First-principles data

* wakefieldite-(Nd) (neodymium vanadate): HSE06 electronic part of the relative permittivity (εel) 3.72, refractive index 1.93, optical anisotropy Δn 0.190, optical reflectivity at photon energies below Eg 0.101, electronic contribution to the polarizability 9.90 Å³ per formula unit
* β-AlGaO₃: HSE06 electronic part of the relative permittivity (εel) 3.24, refractive index 1.80, optical anisotropy Δn 0.042, optical reflectivity at photon energies below Eg 0.082, electronic contribution to the polarizability 5.02 Å³ per formula unit
* MnCa₄F₁₀ (R3̄m, no. 166): HSE06 electronic part of the relative permittivity (εel) 2.18, refractive index 1.47, optical anisotropy Δn 0.002, optical reflectivity at photon energies below Eg 0.037, electronic contribution to the polarizability 13.1 Å³ per formula unit
* C₆H₁₅BrN₃NaO₃ (P31c, no. 159): r2SCAN and r2SCAN+rVV10 electronic part of the relative permittivity (εel) 2.69, ionic dielectric constant 1.40, refractive index 1.64, optical anisotropy Δn 0.032, optical reflectivity at photon energies below Eg 0.059, electronic contribution to the polarizability 20.7 Å³ per formula unit